compound  symmetry  method  standard entropy at 298.15 K [J/(mol K)]  measured
PdS  P4₂/mmc, No. 131  PET-OMAD-S (machine-learned potential)  56.72  PdS (P42/m): standard entropy = 46 J/(mol K) (298 K)
HgBeS₂  R3m, No. 160  PET-OMAD-S (machine-learned potential)  119.40  -
α-AlF3  R-3c  DFT (PBEsol)  68.56  standard entropy = 66.4 J/(mol K) (hexagonal, 298 K)
ilmenite-type MgGeO₃  R3̄, No. 148  DFT (PBEsol)  71.20  MgGeO3 (phase not stated): standard entropy = 70.5 J/(mol K) (298 K)